Calculated properties

* Fe2PdS4 (P-1): r2SCAN+rVV10 density 3.85 g/cm³, energy above competing phases 90 meV/atom, cohesive energy 4.24 eV/atom
* orthorhombic La2Mg3Ge3 (#62): r²SCAN density 4.68 g/cm³, energy above competing phases 2 meV/atom, cohesive energy 3.78 eV/atom, states at Fermi level 0.03 per eV per atom
* orthorhombic Sc2Ni2Pb (#65): r²SCAN density 7.68 g/cm³, energy above competing phases 10 meV/atom, cohesive energy 4.53 eV/atom, states at Fermi level 0.62 per eV per atom
* non-crystalline Ga0.52Ge0.28Si0.2Ox: r2SCAN+rVV10 (remark: a learned potential made the glass) density 4.08 g/cm³
* orthorhombic YMoO3 (#62): r²SCAN density 6.37 g/cm³, energy above competing phases 148 meV/atom, cohesive energy 6.46 eV/atom
* non-crystalline tin indium oxide (Sn0.7In0.3O1.85): r2SCAN+rVV10 (remark: a learned potential made the glass) density 6.598 g/cm³, Young's modulus 122.315 GPa, mean coordination of the cations 5.758, mean bond length 2.090 Å, formation energy -1.746 eV/atom
* tetragonal YTh2O2Se3 (#139): r²SCAN density 7.79 g/cm³, energy above competing phases 34 meV/atom, cohesive energy 6.55 eV/atom, states at Fermi level 0.29 per eV per atom
* xenotime-type NdPO4: r2SCAN+rVV10 density 5.10 g/cm³, energy above competing phases 29 meV/atom [experimental value: NdPO4 (monazite, P21/c): density = 5.43 g/cm³ (natural mineral, calculated from cell)]
* cubic Be4FePb (#216): r²SCAN density 7.788 g/cm³, mean distance to the nearest neighbour 2.338 Å, lattice constant a 6.342 Å, mean distance from the Pb site to its 16 nearest neighbours 2.663 Å
* MgBe6C2N2 (R-3m), no spin: r²SCAN density 2.76 g/cm³, cohesive energy 5.18 eV/atom
* P2Te2O9 (Cc): r2SCAN+rVV10 density 4.57 g/cm³, energy above competing phases -25 meV/atom, cohesive energy 4.71 eV/atom
* ZrCoZn2 (I4/mmm): r²SCAN density 7.81 g/cm³, energy above competing phases 149 meV/atom, cohesive energy 3.48 eV/atom, states at Fermi level 0.43 per eV per atom
* cubic BaSnO3: r²SCAN density 7.15 g/cm³, energy above competing phases -35 meV/atom, cohesive energy 5.20 eV/atom [experimental value: density = 7.24 g/cm³ (cubic, 298 K)]
* tetragonal Sc2FeIr5B2 (#127): r²SCAN density 14.11 g/cm³, energy above competing phases -40 meV/atom, cohesive energy 6.89 eV/atom, states at Fermi level 0.24 per eV per atom
* orthorhombic Y2MgIr2 (#71): r²SCAN density 9.33 g/cm³, energy above competing phases -27 meV/atom, cohesive energy 5.64 eV/atom, states at Fermi level 0.46 per eV per atom
* tetragonal Ta12O11 (#139): r²SCAN density 13.22 g/cm³, energy above competing phases 84 meV/atom, cohesive energy 7.52 eV/atom, states at Fermi level 0.27 per eV per atom
* trigonal MoSeTe (#156): r2SCAN+rVV10 density 7.276 g/cm³, mean distance to the nearest neighbour 2.606 Å, lattice constant a 3.404 Å, lattice constant c 6.878 Å, mean distance from the Mo site to its 6 nearest neighbours 2.642 Å
* Ga2GeTe (I-42d): r²SCAN density 5.32 g/cm³, energy above competing phases -19 meV/atom, cohesive energy 3.20 eV/atom
* triclinic ordered MnAs1.5P2.5 (#1): r²SCAN density 5.156 g/cm³, mean distance to the nearest neighbour 2.271 Å, lattice constant a 5.256 Å, lattice constant b 5.985 Å, lattice constant c 5.993 Å, mean distance from P to its 4 nearest neighbours 2.305 Å
* non-crystalline SiMgAlOx (Si:Mg:Al = 81:11:8): r2SCAN+rVV10 (remark: a learned potential made the glass) density 2.347 g/cm³, Young's modulus 78.376 GPa, mean coordination of the cations 4.076, mean bond length 1.683 Å, formation energy -2.968 eV/atom
* rhombohedral RaPdI6 (#166): r²SCAN density 5.658 g/cm³, mean distance to the nearest neighbour 2.845 Å, lattice constant a 11.23 Å, lattice constant c 8.821 Å, mean distance from the I site to its first shell of neighbours 2.733 Å
* orthorhombic TiWRe (#63): r2SCAN+rVV10 density 15.18 g/cm³, energy above competing phases -18 meV/atom, cohesive energy 7.46 eV/atom, states at Fermi level 0.39 per eV per atom
* non-crystalline zinc indium gallium oxide (Zn0.79In0.12Ga0.09O1.105): r2SCAN+rVV10 (remark: a learned potential made the glass) density 5.709 g/cm³, Young's modulus 93.616 GPa, mean coordination of the cations 4.294, mean bond length 1.997 Å, formation energy -1.619 eV/atom
* tetragonal La2AgCuO2S2 (#115): r²SCAN density 6.32 g/cm³
* cubic PdGaAs (#216): r²SCAN density 7.70 g/cm³, cohesive energy 3.57 eV/atom, states at Fermi level 0.316 per eV per atom
* perovskite YGaO3 (Pnma): r²SCAN density 6.24 g/cm³, energy above competing phases 33 meV/atom
* amorphous Ta71Zr29 oxide: r2SCAN+rVV10 (remark: a learned potential made the glass) density 7.08 g/cm³
* monoclinic CuAlSi2O6 (#15): r²SCAN density 4.04 g/cm³, cohesive energy 6.01 eV/atom
* Gd3CuO6 (P-1): r2SCAN+U+rVV10 density 7.94 g/cm³, energy above competing phases 23 meV/atom
* orthorhombic CaPt3O6 (#71): r²SCAN density 10.57 g/cm³, energy above competing phases 139 meV/atom, cohesive energy 4.72 eV/atom
* non-crystalline La0.49Hf0.28Zr0.23Ox: r2SCAN+rVV10 (remark: a learned potential made the glass) density 6.899 g/cm³, Young's modulus 105.494 GPa, mean coordination of the cations 6.609, mean bond length 2.319 Å, formation energy -3.745 eV/atom
* Cd5SeS4 (I-4): r²SCAN density 4.91 g/cm³, energy above competing phases 4 meV/atom, cohesive energy 2.77 eV/atom